Ti-W-Al compound Ti2W3Al (space group R-3m)
functional: r2SCAN
bulk modulus B: 189 GPa

KGaBr4 (potassium tetrabromogallate) (space group R3c)
functional: r2SCAN+rVV10
minimum gallium–bromine bond distance d_min: 2.33 Å
minimum potassium–bromine bond distance d_min: 3.27 Å

C12H14N6O (space group Cc)
functional: r2SCAN+rVV10
nitrogen 2p occupation number per atom: 3.2
band center ε_2p − E_VBM of occupied N states: -4.13 eV

RbGeCl3 (rubidium germanium trichloride) (space group P21/m), negative charge carriers (e⁻)
functional: HSE06 + spin-orbit coupling
thermoelectric power (TEP) at 900 K with doping of 1e+18 per cubic centimetre: -798 μV/K
thermoelectric power (TEP) at 900 K with doping of 1e+19 per cubic centimetre: -600 μV/K
thermoelectric power (TEP) at 900 K with doping of 1e+20 per cubic centimetre: -403 μV/K
thermoelectric power (TEP) at 900 K with doping of 1e+21 per cubic centimetre: -217 μV/K

Ir-Ag-Cu compound IrAgCu6 (space group P4/mmm)
functional: TM
DOS within ~0.4 eV of EF: 0.615 states/eV per atom

CsCdP3O9 (space group Pnma), hydrogen interstitial
functional: HSE06
ε(+1/-1) − Ev: 3.98 eV
Ec − ε(+1/-1): 2.44 eV

strontium indium aluminum sulfide Sr2InAlS5 (space group Cmc21), negative charge carriers (e⁻)
functional: r2SCAN + spin-orbit coupling
peak relaxation-time-normalized power factor at 300 K: 8.3 ×10¹⁰ W/(m K² s)
peak relaxation-time-normalized power factor at 600 K: 23 ×10¹⁰ W/(m K² s)
peak relaxation-time-normalized power factor at 900 K: 35 ×10¹⁰ W/(m K² s)

Heusler Ru2NbGa (space group Fm-3m)
functional: r2SCAN
onset of interband transitions: 0.38 eV
solar absorptance of an opaque sample: 46 %
daylight transmission at 10 nm thickness: 13 %
mean imaginary dielectric constant ε₂ due to interband transitions at wavelengths of 800 to 2500 nm: 11

strontium protactinium phosphide Sr2PaP3 (space group Fddd)
functional: r2SCAN+rVV10
calculated smallest direct gap: 1.10 eV

Ag-Ni-Au compound Ag2NiAu (space group P4/mmm), under 4.5 GPa pressure
functional: MVS
remark: doubtful: the average over energy may be far from the value at the Fermi level itself, and can even change the other way
DOS within ~0.2 eV of EF: 0.570 states/eV per atom

nickel zinc antimonide Ni12ZnSb3 (space group P4/mmm)
functional: r2SCAN
Ni 3d PDOS at EF (states/eV/Ni atom): 0.72
Zn 3d PDOS at EF (states/eV/Zn atom): 0.005
Sb 5s PDOS at EF (states/eV/Sb atom): 0.014
Sb 5p PDOS at EF (states/eV/Sb atom): 0.32

barium tungsten oxide Ba3W2O9 (space group R-3m), p-type carriers
functional: r2SCAN + spin-orbit coupling
thermoelectric power (TEP) at 900 K with doping of 1e+18 per cubic centimetre: 870 μV/K
thermoelectric power (TEP) at 900 K with doping of 1e+19 per cubic centimetre: 671 μV/K
thermoelectric power (TEP) at 900 K with doping of 1e+20 per cubic centimetre: 473 μV/K
thermoelectric power (TEP) at 900 K with doping of 1e+21 per cubic centimetre: 274 μV/K